Simulation summary

Calculations on NaCu2Sb2 (P4/nmm, No. 129) with r2SCAN+rVV10 yield a density of 6.20 g/cm³, an energy above competing phases of 62 meV/atom, a cohesive energy of 3.11 eV/atom and a states at Fermi level of 0.41 per eV per atom.
With r2SCAN+rVV10, we obtain for SmTe2 (P4/nmm) a density of 7.48 g/cm³ and a states at Fermi level of 0.18 per eV per atom.
With GGA-PBE, we obtain for Mg2P3O6F7 (R32) a density of 1.40 g/cm³, an energy above competing phases of -20 meV/atom and a cohesive energy of 4.91 eV/atom.
With r2SCAN+rVV10, we obtain for potassium hexabromostannate (P21, No. 4) a density of 3.76 g/cm³, an energy above competing phases of 37 meV/atom and a cohesive energy of 2.90 eV/atom. In the lab, K2SnBr6 (phase not stated) shows a density of 3.783 g/cm³.
With r²SCAN, we obtain for TiMo (Imma) a density of 7.48 g/cm³, an energy above competing phases of 6 meV/atom, a cohesive energy of 5.27 eV/atom and a states at Fermi level of 1.11 per eV per atom.
With r2SCAN+rVV10, we obtain for hafnium nitride iodide (Pmmn, No. 59) a density of 7.45 g/cm³, an energy above competing phases of -118 meV/atom and a cohesive energy of 5.99 eV/atom.
Calculations on KAsS2 (C2/c) with r2SCAN+rVV10 yield a density of 2.69 g/cm³, an energy above competing phases of 36 meV/atom and a cohesive energy of 3.28 eV/atom.
With r²SCAN, we obtain for MgTi4C2S (P-6m2) a density of 4.02 g/cm³, an energy above competing phases of 25 meV/atom, a cohesive energy of 5.81 eV/atom and a states at Fermi level of 0.36 per eV per atom.
With r2SCAN+rVV10, we obtain for Cu13Ti5Se16 (Fmm2, No. 42) a density of 5.44 g/cm³, an energy above competing phases of 38 meV/atom and a cohesive energy of 4.22 eV/atom.
Calculations on Mg3ZrSe4 (R-3m, No. 166) with r2SCAN+rVV10 yield a density of 4.95 g/cm³, an energy above competing phases of 124 meV/atom, a cohesive energy of 4.16 eV/atom and a states at Fermi level of 0.15 per eV per atom.
With r2SCAN+rVV10, we obtain for Li4Ba3Sb4 (Immm, No. 71) a density of 4.90 g/cm³, an energy above competing phases of -13 meV/atom, a cohesive energy of 3.29 eV/atom and a states at Fermi level of 0.06 per eV per atom.
Calculations on LaEuAl2O6 (Fm-3m, No. 225) with r²SCAN yield a density of 6.89 g/cm³, an energy above competing phases of 24 meV/atom, a cohesive energy of 6.46 eV/atom and a states at Fermi level of 0.24 per eV per atom.
With GGA-PBE, we obtain for HfSn3O8 (P3m1, No. 156) a density of 3.091 g/cm³, a mean distance to the nearest neighbour of 1.931 Å, a lattice constant a of 6.312 Å, a lattice constant c of 10.31 Å and a mean distance from Sn to its 4 nearest neighbours of 1.933 Å.
With r²SCAN, we obtain for NbRhSb (F-43m, No. 216) a density of 8.89 g/cm³, a cohesive energy of 5.25 eV/atom and a states at Fermi level of 0.63 per eV per atom.
With r²SCAN, we obtain for RaPdAs (P63/mmc, No. 194) a density of 8.15 g/cm³, an energy above competing phases of 10 meV/atom, a cohesive energy of 3.76 eV/atom and a states at Fermi level of 0.61 per eV per atom.
Calculations on VMoC (R3m, No. 160) with GGA-PBEsol yield a density of 7.649 g/cm³, a mean distance to the nearest neighbour of 2.036 Å, a lattice constant a of 2.931 Å, a lattice constant c of 13.91 Å and a mean distance from the V site to its 3 nearest neighbours of 2.007 Å.